DFT results

Within DFT-r2SCAN, tetragonal ZrTaGa (No. 129) is found to have an Im ε_inter at ħω = 0.5 eV of 30, an Im ε_inter at ħω = 0.75 eV of 28, an Im ε_inter at ħω = 1 eV of 29, an Im ε_inter at ħω = 1.25 eV of 27, an Im ε_inter at ħω = 1.5 eV of 27 and an Im ε_inter at ħω = 2 eV of 15.
Within DFT-r2SCAN, Zr2ZnGa2 (Fdd2) is found to have an Im ε_inter at ħω = 3 eV of 13 and an Im ε_inter at ħω = 5 eV of 13.
tetragonal In3SbSe2 (No. 139) was studied in r²SCAN+rVV10, where its Im ε_inter at ħω = 3 eV equals 17 and its Im ε_inter at ħω = 5 eV equals 7.2.
MgFe2B4 (Immm) was studied in DFT-r2SCAN, where its Im ε_inter at ħω = 0.5 eV equals 35, its Im ε_inter at ħω = 0.75 eV equals 35, its Im ε_inter at ħω = 1 eV equals 31, its Im ε_inter at ħω = 1.25 eV equals 33, its Im ε_inter at ħω = 1.5 eV equals 31 and its Im ε_inter at ħω = 2 eV equals 22.
tetragonal ScNi2Sn3 (No. 139) was studied in DFT-r2SCAN, where its Im ε_inter at ħω = 0.5 eV equals 66, its Im ε_inter at ħω = 0.75 eV equals 31, its Im ε_inter at ħω = 1 eV equals 24, its Im ε_inter at ħω = 1.25 eV equals 20, its Im ε_inter at ħω = 1.5 eV equals 23 and its Im ε_inter at ħω = 2 eV equals 20.
Ba2SrCu2 (P4/mbm) was studied in DFT-r2SCAN, where its Im ε_inter at ħω = 3 eV equals 5.8 and its Im ε_inter at ħω = 5 eV equals 2.7.
trigonal AgTaNbS4 (No. 156) was studied in r²SCAN+rVV10, where its Im ε_inter at ħω = 3 eV equals 10 and its Im ε_inter at ħω = 5 eV equals 9.6.
Within DFT-r2SCAN, Mg2Pd8As (Immm) is found to have an Im ε_inter at ħω = 0.5 eV of 57, an Im ε_inter at ħω = 0.75 eV of 47, an Im ε_inter at ħω = 1 eV of 44, an Im ε_inter at ħω = 1.25 eV of 32, an Im ε_inter at ħω = 1.5 eV of 26 and an Im ε_inter at ħω = 2 eV of 18.
Ni3RhGe2 (Pmc21) was studied in DFT-r2SCAN, where its Im ε_inter at ħω = 3 eV equals 13 and its Im ε_inter at ħω = 5 eV equals 10.
monoclinic BaMg3Zn (No. 11) was studied in DFT-r2SCAN, where its Im ε_inter at ħω = 3 eV equals 7.2 and its Im ε_inter at ħω = 5 eV equals 1.9.
cubic Ru2CrSb (No. 225) was studied in DFT-r2SCAN, where its Im ε_inter at ħω = 3 eV equals 18 and its Im ε_inter at ħω = 5 eV equals 10.
Within DFT-r2SCAN, monoclinic Ba4SrAu4 (No. 12) is found to have an Im ε_inter at ħω = 0.5 eV of 48, an Im ε_inter at ħω = 0.75 eV of 29, an Im ε_inter at ħω = 1 eV of 26, an Im ε_inter at ħω = 1.25 eV of 22, an Im ε_inter at ħω = 1.5 eV of 17 and an Im ε_inter at ħω = 2 eV of 8.2.
Within DFT-r2SCAN, NpAl3 (Pm-3m) is found to have an Im ε_inter at ħω = 3 eV of 17 and an Im ε_inter at ħω = 5 eV of 9.8.
orthorhombic LiN (No. 71) was studied in DFT-r2SCAN, where its Im ε_inter at ħω = 0.5 eV equals 4.7, its Im ε_inter at ħω = 0.75 eV equals 9.2, its Im ε_inter at ħω = 1 eV equals 12, its Im ε_inter at ħω = 1.25 eV equals 9.2, its Im ε_inter at ħω = 1.5 eV equals 11 and its Im ε_inter at ħω = 2 eV equals 8.2.
cubic EuNi2 (No. 227) was studied in DFT-r2SCAN, where its Im ε_inter at ħω = 0.5 eV equals 33, its Im ε_inter at ħω = 0.75 eV equals 34, its Im ε_inter at ħω = 1 eV equals 44, its Im ε_inter at ħω = 1.25 eV equals 41, its Im ε_inter at ħω = 1.5 eV equals 26 and its Im ε_inter at ħω = 2 eV equals 22.
Within DFT-r2SCAN, Y2Ni4GeP3 (P4mm) is found to have an Im ε_inter at ħω = 0.5 eV of 29, an Im ε_inter at ħω = 0.75 eV of 28, an Im ε_inter at ħω = 1 eV of 21, an Im ε_inter at ħω = 1.25 eV of 22, an Im ε_inter at ħω = 1.5 eV of 18 and an Im ε_inter at ħω = 2 eV of 14.
Within r²SCAN+rVV10, trigonal VOSe (No. 156) is found to have an Im ε_inter at ħω = 0.5 eV of 36, an Im ε_inter at ħω = 0.75 eV of 30, an Im ε_inter at ħω = 1 eV of 13, an Im ε_inter at ħω = 1.25 eV of 20, an Im ε_inter at ħω = 1.5 eV of 9.7 and an Im ε_inter at ħω = 2 eV of 7.6.
Within DFT-r2SCAN, TiCu4ZnGa2 (P4/mmm) is found to have an Im ε_inter at ħω = 3 eV of 15 and an Im ε_inter at ħω = 5 eV of 8.8.
Ca3Au3Zn2 (Cmcm) was studied in DFT-r2SCAN, where its Im ε_inter at ħω = 0.5 eV equals 93, its Im ε_inter at ħω = 0.75 eV equals 51, its Im ε_inter at ħω = 1 eV equals 37, its Im ε_inter at ħω = 1.25 eV equals 27, its Im ε_inter at ħω = 1.5 eV equals 25 and its Im ε_inter at ħω = 2 eV equals 12.
tetragonal ZrZnGe (No. 129) was studied in DFT-r2SCAN, where its Im ε_inter at ħω = 3 eV equals 16 and its Im ε_inter at ħω = 5 eV equals 14.
Within DFT-r2SCAN, CrP (P-6m2) is found to have an Im ε_inter at ħω = 0.5 eV of 6.4, an Im ε_inter at ħω = 0.75 eV of 7.1, an Im ε_inter at ħω = 1 eV of 9.1, an Im ε_inter at ħω = 1.25 eV of 12, an Im ε_inter at ħω = 1.5 eV of 14 and an Im ε_inter at ħω = 2 eV of 19.
Within DFT-r2SCAN, orthorhombic YbNiIn4 (No. 63) is found to have an Im ε_inter at ħω = 3 eV of 14 and an Im ε_inter at ħω = 5 eV of 5.5.
cubic CaYCuAg (No. 216) was studied in DFT-r2SCAN, where its Im ε_inter at ħω = 0.5 eV equals 55, its Im ε_inter at ħω = 0.75 eV equals 20, its Im ε_inter at ħω = 1 eV equals 8.4, its Im ε_inter at ħω = 1.25 eV equals 4.5, its Im ε_inter at ħω = 1.5 eV equals 3.8 and its Im ε_inter at ħω = 2 eV equals 6.0.
Mg7In4Sn (P-3m1) was studied in DFT-r2SCAN, where its Im ε_inter at ħω = 3 eV equals 6.5 and its Im ε_inter at ħω = 5 eV equals 1.5.